DFT results

Al4 Fe1 Ge2 Sc2 (I4/mmm, no. 139); DFT (r2SCAN); magnetization M 0.00 μB/atom
Bi1 Ca5 Sn2 (I4/mcm, no. 140); r2SCAN+rVV10; magnetization M 0.00 μB/atom
Co9 Y1 Zr2 (R3m, no. 160); DFT (r2SCAN); magnetization M 0.95 μB/atom
BaMnO2Br (Cmcm); r2SCAN+U; magnetization M 0.00 μB/atom
Mg1 O6 Pt2 (P-31m, no. 162); DFT (r2SCAN); magnetization M 0.22 μB/atom
Mn2 S6 Ta1 (C2/m, no. 12), ferromagnetic order; MS-PBEl; magnetization M 0.58 μB/atom
Zr4TiC2N3 (C2/m); DFT (r2SCAN); magnetization M 0.00 μB/atom
MgV2O4 (P1); r2SCAN+U; magnetization M 0.19 μB/atom
As2 Co1 O10 Te2 (P-1, no. 2); r2SCAN+U; magnetization M 0.00 μB/atom
Mn6CoIr (I4/mmm); DFT (r2SCAN); magnetization M 1.00 μB/atom
Bi2 Cu1 Mn1 Se5 (Cmc21, no. 36); r2SCAN+rVV10; magnetization M 0.44 μB/atom
Cs3 F9 Na2 Zn1 (P-3m1, no. 164); DFT (r2SCAN); magnetization M 0.13 μB/atom